{"compound": "plutonium ruthenium fluoride (PuRuF6)", "space_group": "P-1", "method": "DFT (r2SCAN)", "effective mass of electrons [m_e]": 13.00}
{"compound": "Ti-Co-Zn compound Ti4Co3Zn", "space_group": "Pmmm", "method": "DFT (r2SCAN)", "C44 [GPa]": 47.0, "C55 [GPa]": 95.3, "C66 [GPa]": 99.6}